arsenic pentachloride (AsCl5) in C2/m, no. 12 was studied in r2SCAN+D3(BJ), where its unit cell volume (Z = 6) equals 941.4 Å³.